First-principles data

Within HSE06, KSc2F7 (space group No. 65) is found to have a unit cell volume of 282.8 Å³ and a number of atoms in the cell of 20.

InTe (space group No. 166) was studied in r2SCAN+rVV10, where its unit cell volume (hexagonal axes) equals 431.0 Å³ and its number of atoms in the cell equals 12.

double perovskite Ba2MgOsO6 was studied in r2SCAN, where its volume of the conventional unit cell (40 atoms) equals 526.8 Å³.

Within PW91, rock-salt ZrC (space group No. 225) is found to have a volume of the unit cell of 103.9 Å³ and a number of atoms in the cell of 8.

Sn4Ge3Pb2Si (space group No. 160) was studied in HSE06, where its cell volume (hexagonal axes, 30 atoms) equals 927.2 Å³.

Within PBEsol, HfNiGa (space group P-62m) is found to have a volume of the conventional unit cell of 135.4 Å³ and a number of atoms in the cell of 9.

Within LDA, BAl6P6As (space group No. 160) is found to have a unit cell volume (hexagonal axes) of 802.4 Å³ and a number of atoms in the cell of 42.

Within optB88-vdW, InMo (space group No. 221) is found to have a cell volume of 37.06 Å³, a number of atoms in the cell of 2 and a volume per atom of 18.53 Å³.

Within PBEsol, InGaAlAs3 (space group No. 156) is found to have a unit-cell volume of 147.4 Å³ and a number of atoms in the cell of 6.

Within r2SCAN, Ce2OsPt3Si4 (space group No. 115) is found to have a unit cell volume of 175.1 Å³ and a number of atoms in the cell of 10.

LiNi2Au9 (space group P-3m1) was studied in r2SCAN, where its unit-cell volume (Z = 1) equals 191.5 Å³ and its volume per atom equals 15.96 Å³.

Within GFN1-xTB (tight binding), Ga2AlBAs4 (space group No. 121) is found to have a volume of the conventional unit cell (16 atoms) of 323.7 Å³ and a volume per atom of 20.23 Å³.

YNbO4 (space group No. 65) was studied in PBE, where its conventional cell volume equals 161.8 Å³ and its number of formula units Z equals 2.

Within SCAN+rVV10, CaZnSn (space group P4/nmm) is found to have a conventional cell volume (6 atoms) of 144.4 Å³ and a volume per atom of 24.06 Å³.

Within LDA, Xe (space group No. 69) is found to have a unit cell volume of 435.0 Å³, a number of atoms in the cell of 8 and a volume per atom of 54.37 Å³.

Within PBE, TiVSi4 (space group No. 22) is found to have a unit cell volume of 322.5 Å³ and a number of atoms in the cell of 24.